DFT results

## monoclinic intermetallic YPd4Zn8 in #12, neutral Y antisite on the Pd site, 26-atom supercell, referenced to the pure elements
r²SCAN results
E_form: 1.80 eV

## rhombohedral intermetallic Sc4Ag2ZnAl in #166, neutral Ag antisite on the Zn site, 32-atom supercell, referenced to the pure elements
LDA results
remark: doubtful: it includes the strain energy of another functional's geometry
E_form: -0.06 eV

## monoclinic WAs2 (tungsten arsenide) in #12, neutral As antisite on the W site, 36-atom supercell, As-rich conditions
HSE results
remark: doubtful: it includes the strain energy of another functional's geometry
E_form: 2.00 eV

## orthorhombic intermetallic LaPdIn2 in #63, neutral In vacancy, In-rich regime
r²SCAN results
E_form: 1.47 eV

## Sr8NiFe6RhO24 in P4/mmm, neutral O vacancy, O-rich
r²SCAN results
E_form: 1.19 eV

## BaIr2 in P4332, neutral Ir vacancy, 24-atom cell, Ir-rich
HSE results
remark: doubtful: it includes the strain energy of another functional's geometry
E_form: 3.51 eV

## tetragonal As4In5N in #82, neutral native As interstitial, 30-atom supercell, referenced to the pure elements
GGA-PBEsol results
E_form: 2.59 eV

## hexagonal Co6ZrSi4 (cobalt zirconium silicide) in #187, neutral Si antisite on the Co site (12-fold site), 33-atom supercell, referenced to the pure elements
LDA results
remark: doubtful: it includes the strain energy of another functional's geometry
E_form: 0.96 eV

## orthorhombic GaInPSb in #24, neutral P antisite on the Ga site, 32-atom supercell, referenced to the pure elements
GGA-PBEsol results
E_form: 1.90 eV

## tetragonal CdZn4Se5 (cadmium zinc selenide) in #119, neutral Zn vacancy, Zn-rich regime
r²SCAN+rVV10 results
E_form: 3.63 eV

## monoclinic CaY2HfP4 (calcium yttrium hafnium phosphide) in #10, neutral Ca vacancy, 32-atom supercell, referenced to the pure elements
SevenNet-0 (machine-learned potential) results
E_form: 4.23 eV

## Sc6Te2Se in C2/m, neutral Sc vacancy (next to 2 Se), 27-atom cell, from the pure elements
HSE results
remark: doubtful: it includes the strain energy of another functional's geometry
E_form: 0.61 eV

## tetragonal intermetallic BaIrPdIn2 in #129, neutral native Ir interstitial, 30-atom supercell, referenced to the pure elements
r²SCAN+rVV10 results
E_form: 1.08 eV

## monoclinic AsS in #12, neutral S vacancy, 36-atom supercell, As-rich conditions
LDA results
remark: doubtful: it includes the strain energy of another functional's geometry
E_form: 1.60 eV

## monoclinic C2Ge5Si7 in #5, neutral C antisite on the Ge site (site 3 of 3), 56-atom supercell, referenced to the pure elements
r²SCAN+SOC results
remark: doubtful: it includes the strain energy of another functional's geometry
E_form: 1.63 eV

## trigonal HfTiGe (hafnium titanium germanide) in #157, neutral Ge vacancy (next to 3 Hf and 6 Ti), 27-atom supercell, referenced to the pure elements
GGA-PBEsol results
E_form: 3.69 eV

## hexagonal intermetallic Ta3NbCo12 in #187, neutral Ta antisite on the Co site (next to 8 Co, 1 Nb and 3 Ta), 48-atom supercell, referenced to the pure elements
SevenNet-l3i5 (machine-learned potential) results
E_form: 0.98 eV

## tetragonal Mg2Rh5GaB2 (magnesium rhodium gallium boride) in #127, neutral Ga vacancy, Ga-rich regime
r²SCAN results
E_form: 2.93 eV

## Ca3Ru4Ge4 in I-43m, neutral Ru vacancy, 44-atom cell, from the pure elements
r²SCAN results
E_form: 1.04 eV

## MgCu2-type BaPt2, neutral Pt vacancy, Pt-rich regime
r²SCAN results
E_form: 1.62 eV

## hexagonal intermetallic MoNiCu in #187, neutral Mo antisite on the Cu site, 36-atom supercell, referenced to the pure elements
HSE results
remark: doubtful: it includes the strain energy of another functional's geometry
E_form: 1.57 eV

## tetragonal intermetallic La2AgAl7 in #115, neutral native Al interstitial, 30-atom supercell, referenced to the pure elements
PET-OMat-S (machine-learned potential) results
E_form: 2.35 eV

## rhombohedral Bi2PbPo4 in #166, neutral native Bi interstitial, 28-atom supercell, referenced to the pure elements
OFR2 results
remark: doubtful: it includes the strain energy of another functional's geometry
E_form: 1.61 eV

## orthorhombic V2P (vanadium phosphide) in #62, neutral P vacancy, P-rich regime
r²SCAN results
E_form: 3.38 eV